* Zn$_{4}$SnSb (zinc tin antimonide) in P4/mmm, No. 123: vdW-DF2 unit cell volume (Z = 1) 156.6 Å³
* MgCN$_{2}$ in I$\bar{4}$m2, No. 119: r2SCANh volume of the conventional unit cell 110.9 Å³, number of formula units Z 2
* CrNb3S6 in P6322: r2SCAN cell volume V 354.0 Å³, number of atoms in the cell 20, volume per atom 17.70 Å³
* CsCaLaCl$_{6}$ (cesium calcium lanthanum chloride) in P312, No. 149: LDA (remark: doubtful: it relaxed to a cell whose proportions differ from the given one's by over 8%) unit cell volume 303.1 Å³, number of formula units Z 1
* YIn$_{2}$AlN$_{4}$ (yttrium indium aluminum nitride) in I4/mmm, No. 139: PBE volume of the unit cell (16 atoms) 200.3 Å³, volume per atom 12.52 Å³
* Sc6RuZn3 in P21/m: r2SCAN unit cell volume 384.2 Å³, number of formula units Z 2
* Zr$_{2}$RuGe$_{2}$ (zirconium ruthenium germanide) in P4/mbm, No. 127: PET-OMat-S (machine-learned potential) unit cell volume 177.1 Å³, number of atoms in the cell 10, volume per atom 17.71 Å³
* Ba$_{2}$GeSiP$_{4}$ in Pbca, No. 61: r2SCAN cell volume V 1624 Å³, number of formula units Z 8
* ZnSe (zinc selenide) in P6$_{3}$/mmc, No. 194: LDA unit-cell volume 71.09 Å³, number of formula units Z 2, volume per atom 17.77 Å³
* SnGeSiN$_{4}$ in Cm, No. 8: optB88-vdW unit-cell volume 305.0 Å³, number of atoms in the cell 28
* Al$_{6}$MoO$_{12}$ (aluminum molybdenum oxide) in R$\bar{3}$, No. 148: PBEsol unit cell volume (hexagonal axes) 516.4 Å³, number of atoms in the cell 57
* YbB$_{2}$O$_{4}$ in Pbcn, No. 60: r2SCAN unit cell volume 312.5 Å³, number of formula units Z 4, volume per atom 11.16 Å³